Simulation summary

Within r2SCAN, a random alloy of Lu0.9Bi0.1VO4 [I41/a] is found to have a mixing energy of 2.4 meV/atom, an interaction parameter of 0.163 eV per shared site, a density of 7.09 g/cm³ and a volume above Vegard's law of 0.0 %.
Within r2SCAN+U, a random mixed crystal of NiCu0.5Mn0.5F6 [R-3, rhombohedral] is found to have a mixing energy of 13.3 meV/atom, an interaction parameter of 0.425 eV per shared site, a net spin moment of 0.37 μB/atom, a density of 4.24 g/cm³ and a volume above Vegard's law of 0.1 %.
A random mixed crystal of Ni1.5Co0.5MnSn [Fm-3m, cubic] was studied in r2SCAN, where its mixing energy equals -8.6 meV/atom, its interaction parameter equals -0.092 eV per shared site, its net spin moment equals 1.26 μB/atom, its density equals 8.86 g/cm³ and its volume above Vegard's law equals 0.9 %.
A random mixed crystal of Sr2V0.25Cr0.75O4 [I4/mmm, tetragonal] was studied in r2SCAN+U, where its mixing energy equals -28.4 meV/atom, its interaction parameter equals -1.060 eV per shared site, its density equals 5.28 g/cm³ and its volume above Vegard's law equals -0.4 %.